crystal; symmetry; method; result
PtRh3Mo4; Cmm2, #35; optPBE-vdW; conventional cell volume (16 atoms) 240.4 Å³
PtRa; Fm-3m, #225; r²SCAN; conventional cell volume (Z = 4) 279.6 Å³
ZnAgYLa; F-43m, #216; LDA; "conventional cell volume 375.2 Å³; number of formula units Z 4"
BiScBa2O6; P4/mmm, #123; SevenNet-l3i5 (machine-learned potential); "conventional cell volume (10 atoms) 155.4 Å³; volume per atom 15.54 Å³"